Simulation summary

| formula | symmetry | system | functional | strain averaged over the two transverse directions [%] |
|---|---|---|---|---|
| CaSn₂ | No. 164 | +4.5% uniaxial strain along [11-20] | r²SCAN | -1.612 |